Computed values

Compound  Space group  Theory  Result
Cs2RbMn3Cl9 (cesium rubidium manganese chloride)  R-3m  r2SCAN+U+rVV10  VB1–VB2 splitting in the spin channel of the VBM 0.00 eV
CoOHCl  P63mc  r2SCAN+U+rVV10  VB1–VB2 splitting in the spin channel of the VBM 0.00 eV
SrMn3P3O12  Imma  r2SCAN+U  VB1–VB2 splitting in the spin channel of the VBM 0.00 eV
C2H8Cl3CuN  C2/c  r2SCAN+rVV10  VB1–VB2 splitting in the spin channel of the VBM 0.00 eV
ordered Cs0.5K0.5CoCl4  P-1  r2SCAN+U+rVV10  VB1–VB2 splitting in the spin channel of the VBM 0.01 eV
Pu3Li4AsS8  R-3m  r2SCAN  VB1–VB2 splitting in the spin channel of the VBM 0.00 eV; energy separation between the spin-up and spin-down valence-band maxima 1.22 eV
Na3LiRuO5 (sodium lithium ruthenium oxide)  P-1  r2SCAN  VB1–VB2 splitting in the spin channel of the VBM 0.03 eV
K2WF6 (potassium tungsten fluoride)  P42/mnm  r2SCAN+U  VB1–VB2 splitting in the spin channel of the VBM 0.00 eV
ZnCoF6 (zinc cobalt fluoride)  R-3  r2SCAN+U  VB1–VB2 splitting in the spin channel of the VBM 0.00 eV
ZnNi2F6 (zinc nickel fluoride)  P42/mnm  r2SCAN+U  VB1–VB2 splitting in the spin channel of the VBM 0.02 eV
CaGeIrO6  P-31c  r2SCAN  VB1–VB2 splitting in the spin channel of the VBM 0.00 eV
EuHf(PO4)2  C2/m  r2SCAN  VB1–VB2 splitting in the spin channel of the VBM 0.00 eV
AgVF5 (silver vanadium fluoride)  C2/c  r2SCAN+U  VB1–VB2 splitting in the spin channel of the VBM 0.29 eV
Tl2CuNiCl6 (thallium copper nickel chloride)  I4/mmm  r2SCAN+U  VB1–VB2 splitting in the spin channel of the VBM 0.00 eV
Ba2BiNpO6 (barium bismuth neptunium oxide)  C2/m  r2SCAN  VB1–VB2 splitting in the spin channel of the VBM 0.43 eV
BiNiNbO5 (bismuth nickel niobium oxide)  P-1  r2SCAN+U  VB1–VB2 splitting in the spin channel of the VBM 0.07 eV
Cs3NpSe4 (cesium neptunium selenide)  Cmmm  r2SCAN+rVV10  VB1–VB2 splitting in the spin channel of the VBM 0.03 eV
KPbPdF6 (potassium lead palladium fluoride)  Imma  r2SCAN  VB1–VB2 splitting in the spin channel of the VBM 0.00 eV
MnSn4Se5 (manganese tin selenide)  I4  r2SCAN+rVV10  VB1–VB2 splitting in the spin channel of the VBM 0.18 eV
Mg2MnSe3 (magnesium manganese selenide)  Imm2  r2SCAN+rVV10  VB1–VB2 splitting in the spin channel of the VBM 0.04 eV
MoMn2CaRa4O12  R3m  r2SCAN+U  VB1–VB2 splitting in the spin channel of the VBM 0.00 eV
K2NaFeO3 (potassium sodium iron oxide)  Cmme  r2SCAN+U  VB1–VB2 splitting in the spin channel of the VBM 0.00 eV
RbPuMo2O8 (rubidium plutonium molybdenum oxide)  P-3m1  r2SCAN  VB1–VB2 splitting in the spin channel of the VBM 0.13 eV
CuRh2O6 (copper rhodium oxide)  Pmn21  r2SCAN  VB1–VB2 splitting in the spin channel of the VBM 0.00 eV
Cm6TeO12  R-3  r2SCAN  VB1–VB2 splitting in the spin channel of the VBM 0.00 eV
CsFeSe2O7  R32  r2SCAN+U  VB1–VB2 splitting in the spin channel of the VBM 0.00 eV
LaMg2CrH8  P-3m1  r2SCAN  VB1–VB2 splitting in the spin channel of the VBM 0.57 eV
KNiIrF6  Imma  r2SCAN+U  VB1–VB2 splitting in the spin channel of the VBM 0.04 eV
Rb2WF7 (rubidium tungsten fluoride)  C2/c  r2SCAN+U  VB1–VB2 splitting in the spin channel of the VBM 0.00 eV; energy separation between the spin-up and spin-down valence-band maxima 2.48 eV
RbNa2MnH6 (rubidium sodium manganese hydride)  P21/c  r2SCAN  VB1–VB2 splitting in the spin channel of the VBM 0.00 eV
MgCrP2O7  P-1  r2SCAN+U  VB1–VB2 splitting in the spin channel of the VBM 0.50 eV
Rb2ReO4  C2/m  r2SCAN  VB1–VB2 splitting in the spin channel of the VBM 0.02 eV